Simulation summary

TaRu₃ (space group No. 221), cell parameters taken from VRu₃
functional: r2SCAN
density of electronic states g(E) within roughly 0.2 eV on either side of the Fermi level: 0.931 states/eV per atom
avg. Fermi velocity vF: 5.671 10⁵ m/s
VRH shear modulus G: 175.9 GPa
Hill Young's modulus EH: 462.3 GPa
single-crystal elastic constant C11: 559.5 GPa
single-crystal elastic constant C12: 341.0 GPa

KMgH2F (space group P4/mmm)
functional: r2SCAN
theoretical VBM–CBM gap: 3.8 eV

hexagonal antiperovskite Ba3SbN (space group P63/mmc), electrons
functional: HSE06 with spin–orbit coupling
S at carrier concentration 1e+18 cm⁻³ and T = 600 K: -547 μV/K
S at carrier concentration 1e+19 cm⁻³ and T = 600 K: -352 μV/K
S at carrier concentration 1e+20 cm⁻³ and T = 600 K: -176 μV/K
S at carrier concentration 1e+21 cm⁻³ and T = 600 K: -87 μV/K

La₄As₂O₄S₅ (space group No. 1)
functional: r2SCAN
average Bader volume of La: 19.9 Å³
average Bader volume of As: 20.6 Å³
average Bader volume of O: 13.4 Å³
average Bader volume of S: 28.2 Å³

Ni3GeS (space group Pmc21)
functional: HSE06
theoretical VBM–CBM gap: 0.0 eV

Tl₂HgSnCl₄ (space group No. 12)
functional: HSE06
theoretical min. direct gap: 2.53 eV
theoretical Eg (with SOC): 1.94 eV
theoretical Eg^dir (with SOC): 2.38 eV

Ba₂NiPt₄Sb₃ (space group No. 115)
functional: r2SCAN
size of the Ni NMR quadrupolar coupling CQ: 13.2 MHz
Ni NQR frequency ν_NQR (highest line): 6.61 MHz

inverse spinel MgGa₂O₄ (space group No. 74)
functional: r2SCAN
electron DOS mass mde: 0.29 m₀
effective conduction band density of states (300 K): 3.8e+18 per cm³
energy separation between the two lowest conduction bands: 2.60 eV
effective hole mass: 1.8 m₀
density-of-states mass md* for holes: 4.8 m₀
effective valence band density of states (300 K): 2.6e+20 per cm³

Ba₂ZrO₄(001) [I4/mmm] on top of lanthanum yttrium oxide (100) [Pnma]
functional: r2SCAN+rVV10
ideal work of separation: 0.712 J m⁻²
closest atomic contact across the interface: 2.58 Å
interface dipole potential: -1.63 eV

Mg₀.₈₇₅Ni₀.₁₂₅O (space group No. 225), random mixed crystal
functional: r2SCAN+U
average Ni–O nearest-neighbor distance: 2.11 Å
average Mg–O nearest-neighbor distance: 2.10 Å

Hf₂Mn₃Ni (space group No. 166)
functional: r2SCAN
Drude plasma frequency: 3.50 eV
root mean square (RMS) electron velocity on the Fermi surface: 3.24 ×10⁵ m/s
λ × ρ0: 14.4 ×10⁻¹⁶ Ω m²
ωp,min: 3.34 eV
ωp,max: 3.79 eV
product of bulk resistivity and mean free path (ρ0λ) along the optimal axis: 12.6 ×10⁻¹⁶ Ω m²

ordered Mg₂PdGe₀.₅Si₀.₅ (space group No. 187)
functional: r2SCAN
resistivity–mean free path product along the worst axis: 38.9 ×10⁻¹⁶ Ω m²